DFT results

Crystal; Symmetry; Method; Result
BaAg4Ge2; Cmmm; r²SCAN; "energy above hull 51 meV/atom; cohesive energy 3.26 eV/atom; states at Fermi level 0.37 per eV per atom; unenhanced Sommerfeld coefficient 6.16 mJ/(mol K²); density 7.88 g/cm³"
CaNi4Si2; I4/mcm; r²SCAN; "energy above hull 42 meV/atom; cohesive energy 4.80 eV/atom; states at Fermi level 0.44 per eV per atom; unenhanced Sommerfeld coefficient 7.35 mJ/(mol K²); density 5.90 g/cm³"
PdGeSe4; P2/m; r2SCAN+rVV10; "energy above hull 40 meV/atom; cohesive energy 3.49 eV/atom; states at Fermi level 0.08 per eV per atom; unenhanced Sommerfeld coefficient 1.14 mJ/(mol K²); density 6.07 g/cm³"
La4Zn7Ge6; C2/m; r²SCAN; "energy above hull 61 meV/atom; cohesive energy 3.46 eV/atom; states at Fermi level 0.35 per eV per atom; unenhanced Sommerfeld coefficient 14.1 mJ/(mol K²); density 6.75 g/cm³"
LaCuGa2; Cmcm; r²SCAN; "energy above hull 109 meV/atom; cohesive energy 3.88 eV/atom; states at Fermi level 0.31 per eV per atom; unenhanced Sommerfeld coefficient 2.96 mJ/(mol K²); density 7.23 g/cm³"
Pt3Cu3Al2; Pmmm; r²SCAN; "energy above hull 35 meV/atom; cohesive energy 5.11 eV/atom; states at Fermi level 0.22 per eV per atom; unenhanced Sommerfeld coefficient 4.24 mJ/(mol K²); density 12.84 g/cm³; formation energy with spin-orbit coupling -0.602 eV/atom"
La6Ir3P; P21/m; r²SCAN; "energy above hull 40 meV/atom; cohesive energy 5.74 eV/atom; states at Fermi level 0.54 per eV per atom; unenhanced Sommerfeld coefficient 12.8 mJ/(mol K²); density 8.22 g/cm³; formation energy with spin-orbit coupling -0.882 eV/atom"
Nb3AuSn; P21/m; r²SCAN; "energy above hull 95 meV/atom; cohesive energy 5.31 eV/atom; states at Fermi level 0.54 per eV per atom; unenhanced Sommerfeld coefficient 6.30 mJ/(mol K²); density 10.67 g/cm³; formation energy with spin-orbit coupling -0.133 eV/atom"
Pd4GaBi5; C2/m; r²SCAN; "energy above hull 80 meV/atom; cohesive energy 3.31 eV/atom; states at Fermi level 0.39 per eV per atom; unenhanced Sommerfeld coefficient 9.2 mJ/(mol K²); density 10.69 g/cm³; formation energy with spin-orbit coupling -0.209 eV/atom"
CaPtZn; Cmcm; r²SCAN; "energy above hull 52 meV/atom; cohesive energy 3.89 eV/atom; states at Fermi level 0.37 per eV per atom; unenhanced Sommerfeld coefficient 2.61 mJ/(mol K²); density 8.41 g/cm³; formation energy with spin-orbit coupling -0.782 eV/atom"
Sc2ZnSi2; P4/mbm; r²SCAN; "energy above hull 5 meV/atom; cohesive energy 4.48 eV/atom; states at Fermi level 0.25 per eV per atom; unenhanced Sommerfeld coefficient 2.90 mJ/(mol K²); density 4.08 g/cm³"
TaV2Mo3; P4/mmm; r²SCAN; "energy above hull 36 meV/atom; cohesive energy 5.82 eV/atom; states at Fermi level 0.66 per eV per atom; unenhanced Sommerfeld coefficient 9.30 mJ/(mol K²); density 10.45 g/cm³; formation energy with spin-orbit coupling -0.128 eV/atom"
LaIn2; Fd-3m; r²SCAN; "energy above hull 42 meV/atom; cohesive energy 3.54 eV/atom; states at Fermi level 0.66 per eV per atom; unenhanced Sommerfeld coefficient 4.65 mJ/(mol K²); density 7.48 g/cm³"
LuPtGe; Pnma; r²SCAN; "energy above hull 0.0 meV/atom; cohesive energy 5.81 eV/atom; states at Fermi level 0.34 per eV per atom; unenhanced Sommerfeld coefficient 2.43 mJ/(mol K²); density 13.25 g/cm³; formation energy with spin-orbit coupling -1.172 eV/atom"
TaNb4C4; I4/m; r²SCAN; "energy above hull 42 meV/atom; cohesive energy 7.79 eV/atom; states at Fermi level 0.34 per eV per atom; unenhanced Sommerfeld coefficient 7.20 mJ/(mol K²); density 9.02 g/cm³; formation energy with spin-orbit coupling -0.661 eV/atom"
SnSbAs2; Cm; r2SCAN+rVV10; "energy above hull 30 meV/atom; cohesive energy 3.12 eV/atom; states at Fermi level 0.39 per eV per atom; unenhanced Sommerfeld coefficient 3.64 mJ/(mol K²); density 6.57 g/cm³; formation energy with spin-orbit coupling -0.019 eV/atom"
LiCrUS4; Imma; r²SCAN; "energy above hull 46 meV/atom; cohesive energy 4.67 eV/atom; states at Fermi level 0.03 per eV per atom; unenhanced Sommerfeld coefficient 0.56 mJ/(mol K²); density 4.67 g/cm³; formation energy with spin-orbit coupling -1.479 eV/atom"
MgAgAu14; P4/mmm; r²SCAN; "energy above hull 5 meV/atom; cohesive energy 3.40 eV/atom; states at Fermi level 0.27 per eV per atom; unenhanced Sommerfeld coefficient 10.4 mJ/(mol K²); density 17.19 g/cm³; formation energy with spin-orbit coupling -0.115 eV/atom"
Cu3AlSe4; I-42m; r²SCAN; "energy above hull 3 meV/atom; cohesive energy 3.65 eV/atom; states at Fermi level 0.76 per eV per atom; unenhanced Sommerfeld coefficient 14.32 mJ/(mol K²); density 5.28 g/cm³"
Sc3CuZn2; P4/mmm; r²SCAN; "energy above hull 2 meV/atom; cohesive energy 3.51 eV/atom; states at Fermi level 0.67 per eV per atom; unenhanced Sommerfeld coefficient 9.48 mJ/(mol K²); density 5.07 g/cm³"
Sr5LaMg6; Immm; r²SCAN; "energy above hull 41 meV/atom; cohesive energy 1.98 eV/atom; states at Fermi level 0.90 per eV per atom; unenhanced Sommerfeld coefficient 25.4 mJ/(mol K²); density 2.78 g/cm³"
MgNi; Fd-3m; r²SCAN; "energy above hull 8 meV/atom; cohesive energy 3.32 eV/atom; states at Fermi level 0.72 per eV per atom; unenhanced Sommerfeld coefficient 3.38 mJ/(mol K²); density 4.67 g/cm³"
SrPtAl2Ge; I4mm; r²SCAN; "energy above hull 0.0 meV/atom; cohesive energy 4.58 eV/atom; states at Fermi level 0.29 per eV per atom; unenhanced Sommerfeld coefficient 3.40 mJ/(mol K²); density 6.75 g/cm³; formation energy with spin-orbit coupling -0.868 eV/atom"
RhAuBi4; C2/c; r2SCAN+rVV10; "energy above hull 79 meV/atom; cohesive energy 3.34 eV/atom; states at Fermi level 0.40 per eV per atom; unenhanced Sommerfeld coefficient 5.58 mJ/(mol K²); density 11.98 g/cm³; formation energy with spin-orbit coupling 0.005 eV/atom"
Ru2PtAl3; Cmmm; r²SCAN; "energy above hull 0.0 meV/atom; cohesive energy 5.79 eV/atom; states at Fermi level 0.20 per eV per atom; unenhanced Sommerfeld coefficient 2.82 mJ/(mol K²); density 9.82 g/cm³; formation energy with spin-orbit coupling -0.936 eV/atom"
Sc2CrC2; C2/m; r²SCAN; "energy above hull 67 meV/atom; cohesive energy 5.80 eV/atom; states at Fermi level 0.38 per eV per atom; unenhanced Sommerfeld coefficient 4.45 mJ/(mol K²); density 4.07 g/cm³"
Sr6Au2N; P21/c; r²SCAN; "energy above hull 7 meV/atom; cohesive energy 3.10 eV/atom; states at Fermi level 0.55 per eV per atom; unenhanced Sommerfeld coefficient 11.61 mJ/(mol K²); density 5.10 g/cm³; formation energy with spin-orbit coupling -0.618 eV/atom"
Nb4AuIn; Cmmm; r²SCAN; "energy above hull 0.0 meV/atom; cohesive energy 5.41 eV/atom; states at Fermi level 0.59 per eV per atom; unenhanced Sommerfeld coefficient 8.34 mJ/(mol K²); density 10.3 g/cm³; formation energy with spin-orbit coupling -0.163 eV/atom"
V4Cr; R-3m; r²SCAN; "energy above hull 17 meV/atom; cohesive energy 4.42 eV/atom; states at Fermi level 1.13 per eV per atom; unenhanced Sommerfeld coefficient 13.30 mJ/(mol K²); density 6.57 g/cm³"
Rh2CuSi; Fm-3m; r²SCAN; "energy above hull 0.0 meV/atom; cohesive energy 5.44 eV/atom; states at Fermi level 0.34 per eV per atom; unenhanced Sommerfeld coefficient 3.24 mJ/(mol K²); density 9.92 g/cm³"
Sr4Sn5Si2; P2/m; r²SCAN; "energy above hull 70 meV/atom; cohesive energy 3.51 eV/atom; states at Fermi level 0.43 per eV per atom; unenhanced Sommerfeld coefficient 11.2 mJ/(mol K²); density 5.03 g/cm³; formation energy with spin-orbit coupling -0.530 eV/atom"
Ti4AuGeC2; P-6m2; r²SCAN; "energy above hull 34 meV/atom; cohesive energy 5.97 eV/atom; states at Fermi level 0.59 per eV per atom; unenhanced Sommerfeld coefficient 11.12 mJ/(mol K²); density 7.42 g/cm³; formation energy with spin-orbit coupling -0.824 eV/atom"